Task: estimate the DFT (r2SCAN) result for La2Ta3O8S2 (space group Pnnm).
Answer: root-mean-square displacement of lanthanum atoms along a at 298 K 0.078 Å, √⟨u_b²⟩ of La at 298 K 0.074 Å, rms displacement of La along c at 298 K 0.063 Å, root-mean-square displacement of tantalum atoms along a at 298 K 0.056 Å, √⟨u_b²⟩ of Ta at 298 K 0.065 Å and rms displacement of Ta along c at 298 K 0.059 Å

Task: estimate the DFT (r2SCAN) result for ordered NaBeAs0.25P0.75 (space group Imm2, No. 44).
Answer: calculated Eg^dir 1.632 eV

Task: estimate the DFT (r2SCAN) result for CsTl2GaF6 (space group R-3m, No. 166).
Answer: CBM effective mass 0.63 m₀

Q: What does r2SCAN+rVV10 give for CsNiUSe3 (space group Cmcm)?
A: The abs(CQ) for Ni is 23.7 MHz and the highest ν_NQR(Ni) is 12.8 MHz.

Q: What does r2SCAN with HSE06 band edges give for Se on As's site in IrSbAs (space group P21/c) (remark: further charges may be stable)?
A: The transition level ε(+1/-1) measured from the VBM is 0.90 eV and the transition level ε(+1/-1) measured down from the CBM is 0.37 eV.

Q: What does r2SCAN+U and HSE06 give for Cs4CaNi3F12 (space group R-3m, No. 166)?
A: The frequency of the most intense IR-active phonon is 392 cm-1, the highest infrared intensity among the vibrational modes is 1491 km/mol, the total integrated IR intensity is 3924 km/mol and the highest LO frequency of the IR-active modes is 478 cm-1.

Task: estimate the r2SCAN+rVV10 result for SrLa2Te4 (space group I-42d, No. 122).
Answer: mean on-site force constant Φii of Sr 62 N/m, mean on-site force constant Φii of La 82 N/m and mean on-site force constant Φii of Te 76 N/m

Q: What does r2SCAN+rVV10 give for SrBi2O4 (space group R-3m, No. 166)?
A: The formation energy per atom is -1.83 eV atom⁻¹.

Task: estimate the r2SCAN+rVV10 result for pyrite-type PtBi2.
Answer: magnetization M 0.00 μB per atom

Q: What does rVV10 give for In2Cu3 (space group R-3m) (remark: doubtful: it relaxed to a cell whose proportions differ from the given one's by over 8%)?
A: The calculated band gap is 0.00 eV.

Q: What does r2SCAN+rVV10 give for Sn3Te (space group P4/mmm)?
A: The formation energy per atom is -0.07 eV atom⁻¹.

Task: estimate the DFT (r2SCAN) result for SrLaIn6 (space group P4/mmm, No. 123).
Answer: orbital-resolved DOS at EF for Sr 4d (eV⁻¹ per Sr atom) 0.53, orbital-resolved DOS at EF for La 5d (eV⁻¹ per La atom) 0.75, orbital-resolved DOS at EF for La 4f (eV⁻¹ per La atom) 0.15, orbital-resolved DOS at EF for In 5s (eV⁻¹ per In atom) 0.11 and orbital-resolved DOS at EF for In 5p (eV⁻¹ per In atom) 0.38

Q: What does hybrid DFT (HSE06) give for Cs2InAsTe (space group Pmna, No. 53)?
A: The calculated band gap is 1.81 eV.

Task: estimate the DFT (r2SCAN) result for Y3In5O12 (space group Ia-3d, No. 230) (remark: without LO-TO splitting).
Answer: maximum zone-center phonon frequency (no LO-TO splitting) 686 cm-1

Task: estimate the DFT (PBEsol) result for the (010) surface plane of Sc2S2Te (space group Immm, No. 71) (film 12.6 angstroms in thickness).
Answer: calculated Eg^dir 1.125 eV

Task: estimate the DFT (r2SCAN) result for TlPdCl3 (space group Pm-3m).
Answer: formation energy per atom -0.90 eV atom⁻¹

Task: estimate the r2SCAN + SOC result for Zr2FeRu5B2 (space group P4/mbm, No. 127).
Answer: orbital moment μL of Fe for spins parallel to the c axis 0.052 μB

Q: What does hybrid DFT (HSE06) give for the (F(O)–S(O)) defect complex in m-HfO2 (remark: a level of F_O–S_O may be missing; shallow levels aren't counted)?
A: The min. stable charge state is -1 e.

Task: estimate the DFT (r2SCAN) result for Ag2Au6In (space group C2/m, No. 12).
Answer: Ag–Au nearest-neighbor distance 2.87 Å, nearest-neighbour Au–Au distance 2.87 Å and Au–In nearest-neighbor distance 2.90 Å

Q: What does DFT (r2SCAN) give for Lu2Ti4O11 (space group C2/c)?
A: The B/G is 2.42, the P-wave velocity VP is 6.59 km/s, the sound velocity vT (shear mode) is 3.40 km/s, the Debye velocity is 3.81 km/s, the TD is 501 K and the minimum lattice thermal conductivity is 1.5 W/mK.

Task: estimate the DFT (r2SCAN) result for La2PtPdP2 (space group P-6m2, No. 187).
Answer: lowest zone-center optical phonon frequency (negative if imaginary) 59.53 cm-1

Q: What does DFT (r2SCAN) give for Sc2MnInC (space group P4/mmm, No. 123) (remark: metallic, and in good metals electrons carry most of the heat)?
A: The B/G is 1.29, the P-wave velocity VP is 6.28 km/s, the sound velocity vT (shear mode) is 3.88 km/s, the Debye velocity is 4.28 km/s, the TD is 496 K and the minimum lattice thermal conductivity is 1.2 W/mK.

Q: What does DFT (r2SCAN) give for TiPd6Au2 (space group C2/m)?
A: The mean atoms-in-molecules (AIM) charge on Ti is 1.64 e, the mean atoms-in-molecules (AIM) charge on Pd is -0.14 e and the mean atoms-in-molecules (AIM) charge on Au is -0.40 e.

Q: What does a dielectric-dependent hybrid + SOC give for PbSn0.75Ti0.25O3/Sr0.5Pb0.5Hf0.25Ti0.75O3 on PbSn0.75Ti0.25O3(001) (remark: this method failed a lab check: barrier for electrons)?
A: The conduction-band offset (second layer minus the first layer) is -0.500 eV.